Computed values

Within r2SCAN+U, Ba2UF8 (No. 139) is found to have a U spin moment magnitude (with SOC) of 1.61 Bohr magnetons and a total spin magnetization with SOC of 1.90 μB per formula unit. Within r²SCAN, U2Ru2Sn (P4/mbm) is found to have a U spin moment magnitude (with SOC) of 1.39 Bohr magnetons, a Ru spin moment magnitude (with SOC) of 0.33 Bohr magnetons and a total spin magnetization with SOC of 2.82 μB per formula unit. Within r²SCAN, CoPt2 (P-3m1) is found to have a Co spin moment magnitude (with SOC) of 2.16 Bohr magnetons and a Pt spin moment magnitude (with SOC) of 0.21 Bohr magnetons. Within r²SCAN, Ta3Mn2Rh (No. 123) is found to have a Rh spin moment magnitude (with SOC) of 0.30 Bohr magnetons. Within r²SCAN, Pd5Pt3 (No. 166) is found to have a Pd spin moment magnitude (with SOC) of 0.23 Bohr magnetons, a Pt spin moment magnitude (with SOC) of 0.21 Bohr magnetons and a total spin magnetization with SOC of 1.71 μB per formula unit. GdPuBr6 (No. 5) was studied in r2SCAN+rVV10, where its Gd spin moment magnitude (with SOC) equals 6.93 Bohr magnetons, its Pu spin moment magnitude (with SOC) equals 4.63 Bohr magnetons and its total spin magnetization with SOC equals 2.11 μB per formula unit. Pa2PuS6 (No. 12) was studied in r2SCAN+rVV10, where its Pa spin moment magnitude (with SOC) equals 0.39 Bohr magnetons, its Pu spin moment magnitude (with SOC) equals 4.50 Bohr magnetons and its total spin magnetization with SOC equals 5.67 μB per formula unit. Within r2SCAN+U+rVV10, Tl3VCl7 (No. 8) is found to have a V spin moment magnitude (with SOC) of 1.08 Bohr magnetons and a total spin magnetization with SOC of 1.00 μB per formula unit.